First-principles data

crystal & method & remark & result \\
\hline
Hf$_3$Ge$_2$/Si(111) contact & r²SCAN with HSE06 band edges & - & electron barrier 0.168 eV; hole barrier 0.951 eV \\
R$\bar{3}$m PtCoO$_2$(0001)/Fddd Sc$_2$S$_3$(001) interface & r²SCAN+rVV10 with HSE06 band edges & this method failed a lab check: a barrier's change between two metals on one substrate & electron barrier 0.30 eV; hole barrier 1.63 eV \\
Pnma PdGe(101) on P41212 SiO2(001) & r²SCAN+rVV10 with HSE06 band edges & this method failed a lab check: a barrier's change between two metals on one substrate & electron barrier 3.82 eV; hole barrier 3.73 eV \\
WSi2 on Si(110), with segregated Y & r²SCAN with HSE06 band edges & this method failed its lab check & electron barrier 0.54 eV; hole barrier 0.58 eV \\
Mo(100)/1L WSe$_2$ & r²SCAN+rVV10 with HSE06 band edges & this method failed a lab check: a barrier's change between two contacts, against spectra & electron barrier 0.653 eV; hole barrier 1.10 eV \\
Pm$\bar{3}$m LaPb$_3$(110)/Fddd Sc$_2$Se$_3$(001) interface & r²SCAN+rVV10 with HSE06 band edges & this method failed a lab check: a barrier's change between two metals on one substrate & electron barrier 0.17 eV; hole barrier 1.08 eV \\
Pm$\bar{3}$m FeCo(110)/Fm$\bar{3}$m NaCl(100) interface & r²SCAN+rVV10 with HSE06 band edges & this method failed a lab check: a barrier's change between two metals on one substrate & electron barrier 2.62 eV; hole barrier 4.06 eV \\
Fm$\bar{3}$m ZrC(100)/Fm$\bar{3}$m HoN(100) interface & r²SCAN+rVV10 with HSE06 band edges & this method failed a lab check: a barrier's change between two metals on one substrate; 4f levels left out & electron barrier 0.0528 eV; hole barrier 0.777 eV \\
W(110) coating on SrF$_2$(111) (fluorite type) & r²SCAN+rVV10 with HSE06 band edges & - & electron barrier 3.06 eV \\
Fm$\bar{3}$m TiC(100)/P6$_3$mc BeO(10$\bar{1}$0) interface & r²SCAN+rVV10 with HSE06 band edges & this method failed a lab check: a barrier's change between two metals on one substrate & electron barrier 5.59 eV; hole barrier 4.01 eV \\
Sb(0001) coating on LaScO$_3$(001) (orthorhombic perovskite type) & r²SCAN+rVV10 with HSE06 band edges & - & electron barrier 3.47 eV \\
ZrN(100)/1L phosphorene & r²SCAN+rVV10 with HSE06 band edges & this method failed a lab check: a barrier's change between two contacts, against spectra & electron barrier 0.128 eV; hole barrier 1.39 eV \\
Sb(0001) coating on LiF(001) (rock salt type) & r²SCAN+rVV10 with HSE06 band edges & - & electron barrier 6.86 eV \\
TaV2 on AlGaN2(000-1) & r²SCAN with HSE06 band edges & this method failed its lab check & electron barrier 2.22 eV; hole barrier 1.96 eV \\
ZrB2 on 3C-SiC(110) & r²SCAN with HSE06 band edges & this method failed its lab check & electron barrier 0.82 eV; hole barrier 1.40 eV \\